Computed values

β-gallium(III) selenide (Cc) by r2SCAN => most intense Raman peak 149 cm⁻¹, percentage contribution of the strongest mode to the total integrated Raman intensity 42, absolute Raman efficiency of the dominant peak 3200 ×10⁻⁹ per cm per sr, total Raman efficiency S_tot 7700 ×10⁻⁹ per cm per sr, average electronic permittivity εel 6.94; vs expt.: Ga2Se3 (phase not stated): electronic permittivity = 8.9
cubic NaBr(100)/tetragonal BaS₃(001) junction, coincidence cell 2 by r²SCAN+rVV10 with HSE06 band edges => valence-band offset (NaBr minus BaS₃) -0.580 eV, conduction-band offset (NaBr minus BaS₃) 2.31 eV
Mn/a-SiO₂ by r²SCAN with HSE06 band edges (remark: a learned potential made the glass; doubtful) => Schottky barrier Φp 5.00 eV
monoclinic ordered CuAlTe₁.₅S₀.₅ (C2) by HSE06 => calculated energy band gap 2.06 eV
hexagonal Sc₃RhPd₂Sn₃ (P6̄2m) by r2SCAN => color coordinate L* 78, a* value -2, yellowness (b*) 6, CIELAB chroma C* 7
orthorhombic iron diselenide by vdW-DF3-opt2 => Fe spin moment 0.00 μ_B
monoclinic BiInSeS₂ (P2₁/m) by r²SCAN+rVV10 => In NQCC (absolute value) 103 MHz, highest-frequency In NQR line 15.8 MHz, principal component of the electric field gradient at the selenium site 2.57 ×10²¹ V/m², ηQ(Se) 0.07
iridarsenite (iridium diarsenide) by r2SCAN => shear modulus G 111 GPa, Young modulus 273 GPa, lateral contraction ratio ν 0.23, theoretical density 10.7 g/cm^3, bulk modulus of elasticity 167 GPa, universal anisotropy index A^U 0.42; vs expt.: density = 10.92 g/cm³ (iridarsenite)
tetragonal CsTbSe₄ (P4/nbm) by HSE06 (remark: 4f levels left out) => calculated direct gap Eg^dir 1.94 eV
orthorhombic Nb₃Mn (Immm) by r2SCAN => maximum ρλ over the transport axes 15.0 ×10⁻¹⁶ Ω m²
Ti2Ni-type Hf₂Pt by r2SCAN => second-order elastic constant C11 265 GPa, second-order elastic constant C12 109 GPa, second-order elastic constant C44 69.7 GPa
tetragonal LiBeAs (P4/nmm) by G0W0 with spin-orbit coupling => calculated energy band gap 1.98 eV
monoclinic Ca₂IrSn₂ (C2/m) by r2SCAN => Drude plasma frequency 3.33 eV, vF,rms 4.51 ×10⁵ m/s, resistivity–mean free path product (ρλ) 21.9 ×10⁻¹⁶ Ω m², ωp,min 2.28 eV, maximum plasma energy ħω_p 4.34 eV, figure of merit ρλ along the optimal transport axis 13.7 ×10⁻¹⁶ Ω m²
tetragonal TaNb₄W₄ (I4/mmm) by r2SCAN => ε2 at 3 eV excluding the intraband (Drude) term 21, ε2 at 5 eV excluding the intraband (Drude) term 24
tetragonal Ti₂NiAg (P4mm) by HSE06 => average volume per atom 15.1 A^3/atom
monoclinic thorium titanate (ThTi₂O₆) (C2/c), (110)-oriented surface, top layer O, then O and ThTiO by r2SCAN => E_surf 0.95 J m-2
rock-salt RbH (Fm-3m), electrons by r²SCAN with spin–orbit coupling => maximum S²σ/τ at room temperature 12 ×10¹⁰ W/(m K² s), maximum S²σ/τ at 600 K 34 ×10¹⁰ W/(m K² s), maximum S²σ/τ at 900 K 61 ×10¹⁰ W/(m K² s)
orthorhombic ordered Ba₀.₂₅Sr₀.₇₅S (Cmmm) by r²SCAN+rVV10 => occupation n_5p per Ba atom 6.0, occupied Ba 5p band center relative to the valence band maximum -11.38 eV, occupation n_3p per S atom 5.5, occupied S 3p band center relative to the valence band maximum -1.01 eV
TaW2B4 (Immm) by PBEsol => elastic-constant Debye temperature TD 600.8 K
Cs3Sr2UO6 (C2/m) by r²SCAN+U => E_form -2.72 eV per atom
CsBC (P-6m2) by PBEsol => density of states within about 0.2 eV of the Fermi energy 0.085 states/eV per atom, arithmetic mean of the Voigt and Reuss shear moduli 84.27 GPa, aggregate Young's modulus Y (VRH) 202.1 GPa, elastic stiffness constant C11 347.9 GPa, elastic stiffness constant C13 -5.65 GPa, elastic stiffness constant C33 208.5 GPa
orthorhombic Ag₂BiO₃ (Pnn2), mobile holes (h⁺) by HSE06 with spin–orbit coupling => thermopower S with 1e+18 carriers/cm³ at 900 K 668 μV K⁻¹, thermopower S with 1e+19 carriers/cm³ at 900 K 471 μV K⁻¹, thermopower S with 1e+20 carriers/cm³ at 900 K 278 μV K⁻¹, thermopower S with 1e+21 carriers/cm³ at 900 K 120 μV K⁻¹
orthorhombic Ca₃InP₃ (Pnma) by r²SCAN shifted to the HSE06 gap => calculated absorption onset relative to the band gap 0.42 eV, energy at which direct absorption first reaches 10 per micrometre 2.69 eV, linear absorption coefficient (direct transitions, 589 nm) 1.1 per μm, photovoltaic efficiency limit of a 0.5 μm film from direct optical transitions 16.6 %
monoclinic InMo₂O₇F (P2/c) by r2SCAN => second-order elastic constant C44 54.4 GPa, second-order elastic constant C55 37.1 GPa, second-order elastic constant C66 23.2 GPa, second-order elastic constant C15 1.3 GPa, second-order elastic constant C25 1.9 GPa, second-order elastic constant C35 -4.3 GPa
trigonal RbKCuF₆ (P312) by r2SCAN => mean Bader atomic volume of rubidium 28.0 Å³, mean Bader atomic volume of potassium 19.6 Å³, mean Bader atomic volume of copper 6.4 Å³, mean Bader atomic volume of fluorine 16.9 Å³
monoclinic Mg₄Cu₂In₅ (P2/m) by r2SCAN => volume-normalised absorption cross-section of a small spherical particle in water over 400–700 nm 8.0 μm²/μm³, volume-normalised absorption cross-section of a small spherical particle in water over 700–1350 nm 1.3 μm²/μm³
orthorhombic PdPt₅ (Cmmm) by r2SCAN => average volume per atom 15.4 A^3/atom
SrMg6Al2 (P4/mmm) by r²SCAN+rVV10 => shear modulus G 25 GPa, Young modulus 63 GPa
hexagonal Ni₃Ge (P6₃/mmc), uniaxial strain ε = -1.2% along [11̄00] by PET-OMat-S (machine-learned potential) => average volume per atom 11.3 A^3/atom
film of cubic Ag₂O(100) on trigonal SnSe₂(0001) by r²SCAN+rVV10 => ideal work of separation 0.867 J m-2, smallest cross-interface atomic separation 2.57 Å
orthorhombic Mg₆Ir₅Cu (Cmmm) by r2SCAN => Fermi-level density of states 0.47 per eV per atom
tetragonal V₃Mn₄Fe (P4/mmm) by r2SCAN => second-order elastic constant C11 165 GPa, second-order elastic constant C12 26.1 GPa, second-order elastic constant C13 67.0 GPa, second-order elastic constant C33 193 GPa, second-order elastic constant C44 81.1 GPa, second-order elastic constant C66 88.6 GPa